Computed values

Crystal, Space group, Case, Method, Remark, Result
Li-Cu-In compound LiCuIn4, I422, (301) facet, DFT-r2SCAN, -, surface energy 0.49 J/m²
osmium bromide OsBr4, Pbca, "(001) facet, 2 Br termination above Os, from the bulk band edges", r²SCAN+rVV10, -, surface electron affinity 6.05 eV
gallium vanadium chloride Ga2VCl8, C2/c, -, r²SCAN+U+rVV10, -, energy above hull 0.0 meV/atom; density 2.85 g/cm³
lithium gold antimonide Li2AuSb, F-43m, start: HSE06, G0W0 from HSE06 with spin-orbit coupling, -, margin of the class by G0W0 0.48 eV; inversion energy by G0W0 (negative if inverted) -0.64 eV; lasting inversion energy by G0W0 -0.48 eV
gallium telluride GaTe, R3m, -, r²SCAN and r²SCAN+rVV10, signs depend on the cell's orientation, electrons' part of the Pockels coefficient (r22) -2.52 pm/V; electrons' part of the Pockels coefficient (r33) 1.09 pm/V; electrons' part of the Pockels coefficient (r51) 0.32 pm/V; electrons' part of the Pockels coefficient (r13) 0.24 pm/V
MnTa3(PO4)6, P1, -, r²SCAN+U, -, elastic constant (C24) 3.4 GPa; elastic constant (C25) 2.6 GPa; elastic constant (C26) 11.8 GPa; elastic constant (C34) 0.5 GPa; elastic constant (C35) -0.1 GPa; elastic constant (C36) 0.6 GPa
Rb2K3InPb8, R-3m, -, DFT-r2SCAN, -, electron mass (in the ab plane) 0.17 m_e; electron mass (along c) 1.5 m_e
strontium zinc aluminum silicide SrZn2AlSi, C2, -, DFT-PBEsol, -, density of states within about 0.4 eV of the Fermi level 0.237 states/eV per atom
La-Y-Ru compound LaYRu4, F-43m, "Co_Ru defect, substituted fraction x = 1/16", N12, doubtful, net spin moment of the cell 0.399 μB
BaAgAuF6, C2, +6.75% shear strain between [001] and [010], DFT-r2SCAN, -, lowest optical phonon at the zone centre (negative if imaginary) 55.15 cm⁻¹
barium chromium fluoride BaCrF5, C2/c, -, r²SCAN+U, -, "electrons per atom (filled shells, Ba 5p) 5.9; band centre from the valence band top (filled shells, Ba 5p) -10.40 eV; electrons per atom (filled shells, Cr 3d) 3.8; band centre from the valence band top (filled shells, Cr 3d) -2.14 eV; electrons per atom (filled shells, F 2p) 5.7; band centre from the valence band top (filled shells, F 2p) -3.45 eV"
VRuBi, P4/nmm, -, r²SCAN+rVV10, -, plasma frequency 3.43 eV; rms Fermi velocity 3.81 ×10⁵ m/s; resistivity times mean free path 16.6 ×10⁻¹⁶ Ω m²; lowest plasma frequency 2.08 eV; highest plasma frequency 3.94 eV; resistivity times mean free path along best axis 12.6 ×10⁻¹⁶ Ω m²